DFT results

At the r2SCAN, averaged at 300 K level, PbO (space group I4/mmm) shows an average hole effective mass of 1.795 mₑ.
At the r2SCAN level, YMn4Au3 (space group P4/nmm) shows a ρ_calc of 10.44 g/cm^3, a decomposition energy (negative if stable) of 97 meV atom⁻¹, an E_coh of 3.81 eV/atom and a total density of states (TDOS) at E_F of 0.50 per eV per atom.